DFT results

C₆H₇CdI₂NO (P1̄); r2SCAN+rVV10; mean electron effective mass: 3.90 electron masses
Ba2ScSbO6 (Fm-3m); DFT-r2SCAN; mean electron effective mass: 0.60 electron masses
Rb3K3CrBr8 (C2/m); r2SCAN+U+rVV10; mean electron effective mass: 9.40 electron masses
CaP₂ (P2₁/c); DFT-r2SCAN; mean electron effective mass: 0.80 electron masses